Simulation summary

Crystal & Space group & System & observed & Method & Remark & Result \\
\hline
Cr3Fe & Cmmm & - & - & r²SCAN & - & interband ε2 (3 eV) 24; interband ε2 (5 eV) 12 \\
Au & Im-3m & (311) surface, 12.2 Å film & Au (Fm-3m): work function 5.1 eV (approximate) & OFR2 & - & work function 5.19 eV \\
Ga$_{4}$BP$_{4}$Sb & - & (11-20)-oriented film, about 8 Å thick (on the ordered crystal's own axes) & - & MS-PBEl & - & calculated smallest direct gap 0.723 eV \\
lithium bismuth oxide Li$_{7}$BiO$_{6}$ & R3 & - & - & r2SCANh & - & volume 9.7 Å³ per atom \\
MgSn$_{3}$ intermetallic & P6$_{3}$/mmc & - & - & r²SCAN & - & states at the Fermi level 0.48 per eV per atom \\
zirconium sulfide Zr$_{3}$S$_{4}$ & Cmmm & - & - & r²SCAN & - & elastic constant (C44) 28.8 GPa; elastic constant (C55) 94.3 GPa; elastic constant (C66) 34.3 GPa \\
rhodium tungsten oxide Rh$_{2}$WO$_{7}$ & P2$_{1}$ & - & - & PET-OMat, harmonic, on a structure that the potential relaxed and DFT didn't & - & lowest optical phonon at Γ (negative if imaginary) by a learned potential 28 cm⁻¹; highest phonon at Γ without the LO shift by a learned potential 991 cm⁻¹; lowest phonon among the waves that double the cell (negative if imaginary) by a learned potential 14 cm⁻¹; most imaginary phonon (negative, or 0 if there is none) by a learned potential 0 cm⁻¹; top of the phonon spectrum by a learned potential 1016 cm⁻¹; mean phonon frequency by a learned potential 394 cm⁻¹ \\
nordenskiöldine (CaSn(BO$_{3}$)$_{2}$) & - & at 300 K & - & r²SCAN & - & frequency below which heat is carried (50%) 81 cm-1; frequency below which heat is carried (90%) 191 cm-1 \\
ZrTeO$_{5}$ & C2/c & mobile electrons & - & HSE06+SOC & - & Seebeck coefficient at 900 K (doping 1e+18 per cm³) -570 μV/K; Seebeck coefficient at 900 K (doping 1e+19 per cm³) -372 μV/K; Seebeck coefficient at 900 K (doping 1e+20 per cm³) -186 μV/K \\
Nb$_{0.5}$Gd$_{0.5}$B$_{2}$ & P6/mmm & random solid solution & - & r²SCAN & - & energy of formation -0.66 eV per atom \\
Ag$_{5}$(PO$_{4}$)Se & P4/nmm & Se-site vacancy (V$_{Se}$), in the growth that favours it most & - & r2SCAN with HSE06 band edges & further charges may be stable & formation energy with Fermi level in mid gap 0.90 eV \\
CeCuSn intermetallic & P6$_{3}$mc & - & - & r²SCAN & - & field gradient Vzz (Cu) 2.68 ×10²¹ V/m²; field gradient's asymmetry (Cu) 0.00; quadrupole coupling size (Cu) 14.2 MHz; highest NQR line (Cu) 7.12 MHz; field gradient Vzz (Sn) 4.91 ×10²¹ V/m²; field gradient's asymmetry (Sn) 0.02 \\
Mg7Al22O40 & Cm & - & - & r2SCAN0 & - & net moment 0.00 μB per atom \\
Rh5AgIn4 & P4/mmm & - & - & MACE-MPA-0 (machine-learned potential) & - & volume 16.9 Å³ per atom \\
3C-SiC(110) with a BaGe overlayer & - & - & - & r2SCAN with HSE06 band edges & this method failed its lab check & electron barrier 0.95 eV; hole barrier 1.27 eV \\
HfRuGa intermetallic & P-62m & - & - & r²SCAN & - & plasma frequency 3.44 eV; rms Fermi velocity 3.32 ×10⁵ m/s; resistivity times mean free path 15.3 ×10⁻¹⁶ Ω m²; lowest plasma frequency 3.29 eV; highest plasma frequency 3.73 eV; resistivity times mean free path along best axis 13.3 ×10⁻¹⁶ Ω m² \\
YSeF & Cmcm & - & - & HSE06 & - & electronic permittivity 4.52; refractive index 2.13; birefringence 0.530; reflectance below the gap 0.130; electronic polarisability 8.47 Å³ per formula unit \\
C$_{5}$H$_{5}$CuN$_{3}$O$_{6}$ & C2/c & - & - & r2SCAN+rVV10 & - & electrons per atom (filled shells, N 2p) 2.8; band centre from the valence band top (filled shells, N 2p) -6.12 eV; electrons per atom (filled shells, H 1s) 0.5; band centre from the valence band top (filled shells, H 1s) -6.79 eV \\
C$_{26}$H$_{34}$O$_{8}$ & P1 & - & - & r2SCAN+rVV10 & - & electron density of states mass 21 m_e; effective density of conduction states at 300 K 2.4e+21 per cm³; distance to the next conduction band 0.23 eV; hole mass 30 m_e; hole density of states mass 9.9 m_e; effective density of valence states at 300 K 7.8e+20 per cm³ \\
Ti$_{4}$VIr$_{3}$ intermetallic & I4/mmm & - & - & PBEsol & - & lowest optical phonon at the zone centre (negative if imaginary) 128.3 cm⁻¹; resistivity from phonons at 300 K (in the basal plane) 29.61 μΩ cm; resistivity from phonons at 300 K (along c) 41.50 μΩ cm; electron-phonon coupling constant λ 0.202; electrons' mean free path at 300 K 9.517 nm \\
HfSiC2 & Pmn21 & - & - & PET-MAD-S 1.6 (machine-learned potential) & - & lowest optical phonon at the zone centre (negative if imaginary) 118.5 cm⁻¹ \\
N-Nb2O5 & C2/m & (001) surface, ending in 3 O over O, 3 O and 4 Nb, from the bulk band edges & Nb2O5 (phase not stated): surface ionisation energy 7.79 eV & HSE06 & - & surface ionization energy 7.11 eV \\
Mn3Se2S2 & P-1 & - & - & r²SCAN & - & resistivity times mean free path along worst axis 201 ×10⁻¹⁶ Ω m² \\
PrErH$_{2}$Cl$_{4}$ & P-6m2 & - & - & r2SCAN+rVV10 & 4f levels left out & calculated least direct gap 4.35 eV \\